- orthorhombic Fe3LaSrO7 [Cmm2, No. 35]: r2SCAN+U formation energy from the elements -2.40 eV per atom
- orthorhombic BaBAsS4 [Pnma, No. 62]: r2SCAN+rVV10 V_zz(Ba) -0.86 ×10²¹ V/m², asymmetry parameter of the electric field gradient at Ba 0.21, magnitude of the Ba quadrupole coupling constant 4.93 MHz, highest pure quadrupole resonance frequency of barium 2.48 MHz, V_zz(B) 2.39 ×10²¹ V/m², asymmetry parameter of the electric field gradient at B 0.21
- triclinic SiAsS [P-1, No. 2], ε_[100] = +2.4%, uniaxial: rVV10 lowest zone-centre optic mode frequency (negative when imaginary) 100.8 cm⁻¹
- NiO (100) with a Te (10-10) overlayer: r2SCAN+rVV10 work of separation W_sep 0.62 J/m^2, minimum interfacial distance 2.69 Å, interface dipole barrier -0.08 eV
- triclinic Cr2InMnO6 [P1, No. 1]: hybrid DFT (HSE06) clamped-ion dielectric permittivity ε(∞) 5.07, n 2.25, Δn 0.142, normal-incidence reflectivity from ε_∞ 0.148, electronic polarizability volume 14.5 Å³ per formula unit
- monoclinic AuAgS3 [P21/c, No. 14]: r2SCAN shifted to the HSE06 gap computed excess of the optical onset over the energy gap 0.25 eV, direct absorption edge (α = 10 μm⁻¹) 2.82 eV, α_direct at λ = 589 nm 1.5 per μm, maximum theoretical PV efficiency for a 0.5-micrometer-thick absorber (direct absorption only) 20.7 %
- monoclinic AuCuPd6 [P2/m, No. 10]: DFT-PBEsol density of states N(E) averaged over approximately E_F ± 0.2 eV 1.481 states/eV per atom
- ScAlSe3 [Ama2]: r2SCAN+rVV10 volume 26.4 Å³ per atom
- Hf3TiAl8 [R3m]: DFT (r2SCAN) ε_2^inter(3 eV) 16, ε_2^inter(5 eV) 11
- a-SiO2 with a RuW metal gate: r2SCAN with HSE06 band edges (remark: a learned potential made the glass; doubtful) φ_Bp 5.12 eV
- monoclinic C18H14N8 [P21/c, No. 14]: r2SCAN+rVV10 formation energy from the elements 0.05 eV per atom
- Sn (100)/1L-WSSe (Se side down) junction: r2SCAN+rVV10 unrelaxed work of separation W_sep 0.391 J/m^2, interface distance d 3.46 Å, work function Φ of the contact 4.21 eV, ΔE_vac on adding the sheet 0.824 eV
- tetragonal In2Ag3PdZr2 [P-4m2, No. 115]: DFT (r2SCAN) volume 18.9 Å³ per atom
- triclinic Rb2H7P3O9 [P-1, No. 2], mobile electrons: r2SCAN + spin-orbit coupling S (900 K, doping 1e+18 cm⁻³) -704 μV K⁻¹, S (900 K, doping 1e+19 cm⁻³) -506 μV K⁻¹, S (900 K, doping 1e+20 cm⁻³) -308 μV K⁻¹, S (900 K, doping 1e+21 cm⁻³) -110 μV K⁻¹
- Ni2In-type EuH2: DFT (r2SCAN) ε_2^inter(0.5 eV) 2.2, ε_2^inter(0.75 eV) 4.7, ε_2^inter(1 eV) 6.7, ε_2^inter(1.25 eV) 9.5, ε_2^inter(1.5 eV) 8.6, ε_2^inter(2 eV) 3.8
- monoclinic C8H8BF2LiN2O4 [P21/m, No. 11], mobile electrons: HSE06 + spin-orbit coupling (remark: The electrons are so heavy that they may hop rather than move in bands, which the calculation assumes) S (900 K, doping 1e+18 cm⁻³) -768 μV K⁻¹, S (900 K, doping 1e+19 cm⁻³) -569 μV K⁻¹, S (900 K, doping 1e+20 cm⁻³) -370 μV K⁻¹, S (900 K, doping 1e+21 cm⁻³) -161 μV K⁻¹
- NbPtSe3Te [Cm]: PBEsol+DMFT largest paramagnetic-state d-shell local moment at long times 0.132 Bohr magnetons, maximum instantaneous local moment of a d shell 1.714 Bohr magnetons, quasi-particle mass in units of the bare band mass 1.051
- tetragonal VZr2C3 [P4/mmm, No. 123]: r2SCAN+SOC formation energy from the elements -0.73 eV per atom
- AlSb [F-43m], -0.75% biaxial strain in the (110) plane: DFT-PBEsol lowest zone-centre optic mode frequency (negative when imaginary) 314.5 cm⁻¹, relative permittivity ε_r (electronic contribution, averaged over directions) 11.91, mean long-wavelength refractive index 3.451; vs experiment: unstrained AlSb (F-43m): electronic permittivity 10.2 (optical dielectric constant), refractive index 3.2 (298 K)
- cubic Ca2NF [Fd-3m, No. 227], (001) face, slab thickness = 7.4 Å: DFT (r2SCAN) conduction band minimum below the vacuum level 1.40 eV
- orthorhombic PtK2As2 [Cmcm, No. 63]: r2SCAN+rVV10 shifted to the HSE06 gap refractive index n_a at 589 nm 3.68, refractive index along the b axis at 589 nm 3.90, c-axis refractive index at 589 nm 4.68
- hexagonal Al3CoSc8 [P63mc, No. 186]: DFT (r2SCAN) second-order elastic constant C11 140 GPa, second-order elastic constant C12 46.4 GPa, second-order elastic constant C13 39.8 GPa, second-order elastic constant C33 115 GPa, second-order elastic constant C44 53.5 GPa
- amorphous Si32.9Zr6.3O26.2N34.7: r2SCAN+rVV10 (remark: a learned potential made the glass) ion-clamped dielectric constant 3.73, static dielectric constant 9.42
- tetragonal H4Pb2CuO4I2 [P4mm, No. 99]: SCAN total magnetic moment per atom 0.08 μ_B/atom
- trigonal MnN2Se2 [P-3m1, No. 164]: PBEsol+DMFT largest paramagnetic-state d-shell local moment at long times 3.364 Bohr magnetons, maximum instantaneous local moment of a d shell 3.579 Bohr magnetons
- Zr2NbC2 [C2/c]: PBEsol+DMFT largest paramagnetic-state d-shell local moment at long times 0.083 Bohr magnetons, maximum instantaneous local moment of a d shell 1.667 Bohr magnetons, quasi-particle mass in units of the bare band mass 1.028
- GaNb2C MAX phase, F-on-C substitution, on 1 of 8 sublattice sites: hybrid DFT (HSE06) density of states N(E) averaged over approximately E_F ± 0.4 eV 0.296 states/eV per atom
- orthorhombic GaKCl4 [Pnna, No. 52]: r2SCAN+rVV10 K/G 2.11, longitudinal wave speed c_L 3.07 km s⁻¹, transverse sound velocity 1.65 km s⁻¹, average speed of sound 1.85 km s⁻¹, Θ_D 182 K, κ_min 0.39 W/m·K
- orthorhombic GeICl [Pnma, No. 62]: r2SCAN+rVV10 formation energy from the elements -0.62 eV per atom
- Cs2AgZn(SCN)5 [Pmn21]: r2SCAN+rVV10 bulk modulus K 17 GPa
- berlinite (AlPO4) [P3121], Be on Al's site, in the growth that favours it most: r2SCAN with HSE06 band edges (remark: further charges may be stable) charge-state 0 formation energy (E_F at the VB maximum) 1.25 eV, charge-state -1 formation energy (E_F at the VB maximum) 3.84 eV
- GaN, Fe in an interstitial position: r2SCAN with HSE06 band edges ZPL position for hole capture by a center of charge +1 1.75 eV, relaxation energy E_rel (hole capture, initial charge +1) 0.56 eV, ⟨ħω⟩ (h⁺ capture, initial q = +1) 69 meV, lower bound on the electron–phonon coupling strength (Huang–Rhys S) for hole capture at defect charge +1 8.1, classical barrier height E_b for nonradiative h⁺ capture at q = +1 0.64 eV, photoluminescence peak energy for radiative recombination of a valence-band hole with the defect in charge state +1 1.19 eV